First-principles data

I-42d MgGeP2(110) on P63/mmc InGaO3(10-12) was studied in r2SCAN+rVV10 with HSE06 band edges, where its valence band offset E_v(film) − E_v(substrate) equals 2.20 eV and its conduction band offset E_c(film) − E_c(substrate) equals 0.988 eV.
Within r2SCAN+rVV10 with HSE06 band edges, a MgGeN2(100)/monoclinic HfO2(10-1) stack is found to have a valence band offset E_v(film) − E_v(substrate) of 0.98 eV and a conduction band offset E_c(film) − E_c(substrate) of -0.52 eV.